Computed values

1. Mn2SSe2 (R-3m): LDA (remark: without LO-TO splitting) top optical phonon 286 cm-1
2. Ag3TiF7 (Cm): r²SCAN (remark: without LO-TO splitting) top optical phonon 554 cm-1
3. Al3NPAs (Imm2), -1% uniaxial deformation along [010]: GGA-PBEsol (remark: without LO-TO splitting) top optical phonon 512 cm-1
4. Ni2VPO7 (Cm): r²SCAN (remark: without LO-TO splitting) top optical phonon 1082 cm-1
5. Ti4W (I4/m): EAM (force field) (remark: without LO-TO splitting) top optical phonon 302 cm-1
6. CaBi2O4 (R-3m): rev-vdW-DF2 (remark: without LO-TO splitting) top optical phonon 655 cm-1
7. FeNiAl2 (P4/mmm): MACE-MPA-0 (machine-learned potential) (remark: without LO-TO splitting) top optical phonon 339 cm-1
8. Cu3O2(BO3) (P2_1/c): PBEsol+U (remark: without LO-TO splitting) top optical phonon 1302 cm-1
9. TiNbAu (P4/nmm), +1.6% uniaxial deformation along [100]: r²SCAN (remark: without LO-TO splitting) top optical phonon 244 cm-1
10. Co3Cu4 (I4mm): GGA-PBEsol (remark: without LO-TO splitting) top optical phonon 276 cm-1
11. ZrTe3O8 (Ia-3): r²SCAN (remark: has imaginary modes; without LO-TO splitting) top optical phonon 874 cm-1
12. Ga4PAs2Sb (Pmm2): PET-OMAD-S (machine-learned potential) (remark: without LO-TO splitting) top optical phonon 345 cm-1
13. ScYN2 (Pmm2): r²SCAN (remark: without LO-TO splitting) top optical phonon 635 cm-1
14. ordered CuS0.5Te0.5 (R3m): PET-MAD-S 1.6 (machine-learned potential) (remark: without LO-TO splitting) top optical phonon 340 cm-1
15. Hf2MnRh (P4/mmm), -0.8% uniaxial deformation along [110]: GGA-PBEsol (remark: without LO-TO splitting) top optical phonon 240 cm-1
16. BaMg2As2O8 (R-3): PET-OMat-S+D3(BJ) (machine-learned potential) (remark: without LO-TO splitting) top optical phonon 876 cm-1
17. Y2CoCrO6 (P2_1/c): r2SCAN+U (remark: without LO-TO splitting) top optical phonon 663 cm-1
18. Cu2CdSiS4 (I-42m): r²SCAN (remark: without LO-TO splitting) top optical phonon 505 cm-1
19. AlB2As2Sb (Imm2): PET-OMAD-S (machine-learned potential) (remark: without LO-TO splitting) top optical phonon 641 cm-1
20. stannite-type copper manganese tin sulfide: r²SCAN (remark: without LO-TO splitting) top optical phonon 341 cm-1
21. Sr4CaS5 (I4/mmm): r2SCAN+rVV10 (remark: without LO-TO splitting) top optical phonon 297 cm-1
22. Ge5Si3 (R3m), +2.4% uniaxial strain along [11-20], other dimensions held: HSEsol (remark: without LO-TO splitting) top optical phonon 416 cm-1
23. Rb2InBiI6 (R3), at p = 1 GPa: GGA-PBEsol (remark: without LO-TO splitting) top optical phonon 117 cm-1
24. K2GeSeTe (P2_1/m): r²SCAN (remark: without LO-TO splitting) top optical phonon 260 cm-1